First-principles data

- monoclinic KAgF5 (C2/m, No. 12): DFT (r2SCAN) net magnetic moment 0.00 μB/formula unit
- perovskite KNiF3 (Pm-3m, No. 221): rev-vdW-DF2 (remark: in its own antiferromagnetic order) net magnetic moment 0.00 μB/formula unit
- B3N3I2 (Cm): r2SCAN+rVV10 net magnetic moment 0.00 μB/formula unit
- tetragonal PtNi2Co3 (P4/mmm, No. 123): DFT (PBEsol) (remark: another spin order may be lower) net magnetic moment 6.86 μB/formula unit